triclinic C₁₁H₆ClMnO₄S (P-1, no. 2)
functional: r²SCAN+rVV10
mean Bader basin volume (Mn): 8.3 Å³
mean Bader basin volume (H): 6.4 Å³
mean Bader basin volume (C): 10.1 Å³
mean Bader basin volume (O): 19.0 Å³
mean Bader basin volume (S): 23.0 Å³
mean Bader basin volume (Cl): 30.1 Å³

monoclinic AlAs₃S₅Cl₄ (P2₁/m, no. 11)
functional: r²SCAN+rVV10
mean Bader basin volume (Al): 4.5 Å³
mean Bader basin volume (As): 20.6 Å³
mean Bader basin volume (S): 27.4 Å³
mean Bader basin volume (Cl): 33.1 Å³

monoclinic TlIn₂CrBr₆ (P2₁/c, no. 14)
functional: r²SCAN+U+rVV10
mean Bader basin volume (Tl): 31.9 Å³
mean Bader basin volume (In): 29.3 Å³
mean Bader basin volume (Cr): 10.3 Å³
mean Bader basin volume (Br): 34.4 Å³

rhombohedral Cu₃MoO₃F₃ (R3, no. 146)
functional: r2SCAN
mean Bader basin volume (Cu): 12.2 Å³
mean Bader basin volume (Mo): 9.1 Å³
mean Bader basin volume (O): 11.8 Å³
mean Bader basin volume (F): 12.9 Å³

orthorhombic TiZn₄ (Imma, no. 74)
functional: r2SCAN
mean Bader basin volume (Ti): 11.3 Å³
mean Bader basin volume (Zn): 15.4 Å³

rhombohedral Na₃MnIn₃S₈ (R-3m, no. 166)
functional: r2SCAN
mean Bader basin volume (Na): 9.4 Å³
mean Bader basin volume (Mn): 9.6 Å³
mean Bader basin volume (In): 15.0 Å³
mean Bader basin volume (S): 29.7 Å³

Zr2Ir5Ga (Pbam)
functional: r2SCAN
mean Bader basin volume (Zr): 11.1 Å³
mean Bader basin volume (Ir): 18.1 Å³
mean Bader basin volume (Ga): 11.8 Å³

Rb2MnCl4 (I4/mmm)
functional: r²SCAN+U+rVV10
mean Bader basin volume (Rb): 28.3 Å³
mean Bader basin volume (Mn): 10.9 Å³
mean Bader basin volume (Cl): 32.4 Å³

monoclinic La₄RuPd (C2/c, no. 15)
functional: r2SCAN
mean Bader basin volume (La): 28.4 Å³
mean Bader basin volume (Ru): 26.7 Å³
mean Bader basin volume (Pd): 34.9 Å³

orthorhombic Mg₃Hf₂Zr₂ (Cmmm, no. 65)
functional: r2SCAN
mean Bader basin volume (Mg): 20.6 Å³
mean Bader basin volume (Hf): 25.0 Å³
mean Bader basin volume (Zr): 24.7 Å³

cubic Sr₂Ir₂O₇ (Fd-3m, no. 227)
functional: r2SCAN
mean Bader basin volume (Sr): 15.4 Å³
mean Bader basin volume (Ir): 11.7 Å³
mean Bader basin volume (O): 12.5 Å³

YCo6Sn6 (P6/mmm)
functional: r2SCAN
mean Bader basin volume (Y): 15.0 Å³
mean Bader basin volume (Co): 13.5 Å³
mean Bader basin volume (Sn): 20.3 Å³

distorted perovskite SrHfS₃
functional: r2SCAN
mean Bader basin volume (Sr): 18.6 Å³
mean Bader basin volume (Hf): 12.2 Å³
mean Bader basin volume (S): 28.5 Å³

orthorhombic VRuIr (Cmcm, no. 63)
functional: r2SCAN
mean Bader basin volume (V): 9.1 Å³
mean Bader basin volume (Ru): 14.6 Å³
mean Bader basin volume (Ir): 17.1 Å³

BaIrIn (P21/c)
functional: r2SCAN
mean Bader basin volume (Ba): 29.2 Å³
mean Bader basin volume (Ir): 30.8 Å³
mean Bader basin volume (In): 29.7 Å³

tetragonal Zn₄MnTe₄Se (I-4, no. 82)
functional: r²SCAN+rVV10
mean Bader basin volume (Zn): 16.3 Å³
mean Bader basin volume (Mn): 16.9 Å³
mean Bader basin volume (Te): 40.1 Å³
mean Bader basin volume (Se): 31.8 Å³

La3Co2Ge4 (C2/m)
functional: r2SCAN
mean Bader basin volume (La): 22.8 Å³
mean Bader basin volume (Co): 18.2 Å³
mean Bader basin volume (Ge): 24.2 Å³

Mg3Mn3O4(BO3)2 (P1)
functional: r²SCAN+U
mean Bader basin volume (Mg): 4.6 Å³
mean Bader basin volume (Mn): 8.6 Å³
mean Bader basin volume (B): 1.5 Å³
mean Bader basin volume (O): 13.3 Å³

tetragonal NbV₂Ga₂ (P4/mbm, no. 127)
functional: r2SCAN
mean Bader basin volume (Nb): 17.5 Å³
mean Bader basin volume (V): 12.0 Å³
mean Bader basin volume (Ga): 16.9 Å³

Sc2Mg (C2/m)
functional: r2SCAN
mean Bader basin volume (Sc): 20.3 Å³
mean Bader basin volume (Mg): 23.7 Å³

PaAs2 (P4/nmm)
functional: r2SCAN
mean Bader basin volume (Pa): 19.9 Å³
mean Bader basin volume (As): 22.8 Å³

monoclinic HfPd₂Au₄ (C2/m, no. 12)
functional: r2SCAN
mean Bader basin volume (Hf): 12.1 Å³
mean Bader basin volume (Pd): 17.0 Å³
mean Bader basin volume (Au): 20.3 Å³

Zr3Cu4Zn4 (Immm)
functional: r2SCAN
mean Bader basin volume (Zr): 14.9 Å³
mean Bader basin volume (Cu): 15.9 Å³
mean Bader basin volume (Zn): 15.3 Å³

rhombohedral Y₃ZrCo₈ (R3m, no. 160)
functional: r2SCAN
mean Bader basin volume (Y): 14.2 Å³
mean Bader basin volume (Zr): 14.7 Å³
mean Bader basin volume (Co): 15.3 Å³

tetragonal FeCo₁₄Ge (P4/mmm, no. 123)
functional: r2SCAN
mean Bader basin volume (Fe): 10.7 Å³
mean Bader basin volume (Co): 10.9 Å³
mean Bader basin volume (Ge): 13.3 Å³

hexagonal NbMnB₄ (P6/mmm, no. 191)
functional: r2SCAN
mean Bader basin volume (Nb): 11.3 Å³
mean Bader basin volume (Mn): 8.6 Å³
mean Bader basin volume (B): 7.9 Å³

hexagonal Sr₂Au₆Ge₃ (P-62m, no. 189)
functional: r2SCAN
mean Bader basin volume (Sr): 18.5 Å³
mean Bader basin volume (Au): 24.8 Å³
mean Bader basin volume (Ge): 18.1 Å³

rhombohedral Bi₂(SO₄)₃ (R-3, no. 148)
functional: r2SCAN
mean Bader basin volume (Bi): 18.3 Å³
mean Bader basin volume (S): 3.5 Å³
mean Bader basin volume (O): 17.2 Å³

orthorhombic Sc₂Pd₃Si₂ (Pbam, no. 55)
functional: r2SCAN
mean Bader basin volume (Sc): 10.9 Å³
mean Bader basin volume (Pd): 20.4 Å³
mean Bader basin volume (Si): 14.8 Å³

hexagonal BaSrCu₄Si₂ (P-6m2, no. 187)
functional: r2SCAN
mean Bader basin volume (Ba): 29.3 Å³
mean Bader basin volume (Sr): 20.7 Å³
mean Bader basin volume (Cu): 16.9 Å³
mean Bader basin volume (Si): 22.6 Å³

monoclinic C₁₀H₁₈CaCl₂F₂N₂O₄ (P2₁, no. 4)
functional: r²SCAN+rVV10
mean Bader basin volume (Ca): 12.3 Å³
mean Bader basin volume (C): 8.0 Å³
mean Bader basin volume (O): 19.0 Å³
mean Bader basin volume (N): 13.3 Å³
mean Bader basin volume (H): 5.2 Å³
mean Bader basin volume (Cl): 34.4 Å³

monoclinic SrV₂O₂F₈ (C2/m, no. 12)
functional: r²SCAN+rVV10
mean Bader basin volume (Sr): 16.6 Å³
mean Bader basin volume (V): 6.5 Å³
mean Bader basin volume (O): 16.9 Å³
mean Bader basin volume (F): 14.6 Å³